Compound	Space group	Case	Theory	Remark	Result	experiment
C15 ZrZn2	Fd-3m	-	r²SCAN	doubtful	electrical resistivity at 300 K 89.0 μΩ-cm	-
Zn2(AsO4)(OH)	P-1	-	GGA-PBE	-	ρ_calc 4.34 g/cm^3; signed distance to the hull of all other phases (positive above) -4 meV atom⁻¹; cohesive energy per atom 3.88 eV per atom	density 4.55 g/cm³ (paradamite)
In2GaAlSb2As2	P1	2 + 2 superlattice	PET-OMat-S (machine-learned potential)	-	formation enthalpy -0.19 eV per atom	-
TlLuO2	R-3m	-	r²SCAN	-	effective hole mass m_h* along the direction of largest mass 2.25 m0; separation ΔE between the top valence band and the next lower band at the hole band edge 0.63 eV; minimum interband spacing to the next-higher band over near-edge electron states 3.42 eV; smallest energy separation to the next band among states near the valence band maximum 0.53 eV	-